Calculated properties

NaCaMgFeSi4O12 [C2, no. 5] / hybrid DFT (HSE06) / largest magnitude of the magnetisation integrated over one Fe-centred atomic sphere 4.06 Bohr magnetons
spinel CaFe2O4 / hybrid DFT (HSE06) / largest magnitude of the magnetisation integrated over one Fe-centred atomic sphere 4.07 Bohr magnetons [measured: CaFe2O4 (Pnma): ordered moment = 4 μB (for Fe, 4.2 K)]
Ra2GdUO6 [Fm-3m, no. 225] / hybrid DFT (HSE06) / largest magnitude of the magnetisation integrated over one Gd-centred atomic sphere 6.86 Bohr magnetons / largest magnitude of the magnetisation integrated over one U-centred atomic sphere 0.88 Bohr magnetons
LiCrP2O7 [P2_1, no. 4] / hybrid DFT (HSE06) / largest magnitude of the magnetisation integrated over one Cr-centred atomic sphere 2.45 Bohr magnetons
RbAgScCl6 [C2, no. 5] / hybrid DFT (HSE06) / largest magnitude of the magnetisation integrated over one Ag-centred atomic sphere 0.43 Bohr magnetons / largest magnitude of the magnetisation integrated over one Cl-centred atomic sphere 0.14 Bohr magnetons
InTiSe2 [P-6m2, no. 187] / hybrid DFT (HSE06) / largest magnitude of the magnetisation integrated over one Ti-centred atomic sphere 0.78 Bohr magnetons
Cs2NbCl4F2 [I4/mmm, no. 139] / hybrid DFT (HSE06) / largest magnitude of the magnetisation integrated over one Nb-centred atomic sphere 0.42 Bohr magnetons
Ba5Sb2AsO [Cmc2_1, no. 36] / hybrid DFT (HSE06) / largest magnitude of the magnetisation integrated over one As-centred atomic sphere 0.26 Bohr magnetons / largest magnitude of the magnetisation integrated over one Sb-centred atomic sphere 0.16 Bohr magnetons